Simulation summary

RbLiNpSe3 [P21/m] by r²SCAN+rVV10 => total magnetic moment 0.00 μB/formula unit